Computed values

At the vdW-DF-C09 level, KAgCl3 in C2/c, monoclinic (remark: doubtful: it relaxed to a cell whose proportions differ from the given one's by over 8%) shows a conventional cell volume of 505.3 Å³ and a number of formula units Z of 4.